DFT results

DFT-r2SCAN gives cubic magnesium fluorozirconate a volume of the unit cell of 509.4 Å³ and a number of formula units Z of 4.
DFT-PBEsol predicts that LaTiO3 (lanthanum titanium trioxide) in No. 140 has a volume of the unit cell (20 atoms) of 238.6 Å³.